crystal  symmetry  method  remark  result
MnFePtNi5  Amm2  LDA  another spin order may be lower  magnetic moment 9.38 μB/formula unit
Ca$_{3}$MoO$_{6}$  R$\bar{3}$  r2SCAN+U  -  total spin moment 0.00 μB per formula unit